Calculated properties

| formula | space group | theory | density of states at the Fermi energy [per eV per atom] |
|---|---|---|---|
| SnCuU | P6₃/mmc, #194 | r2SCAN | 0.35 |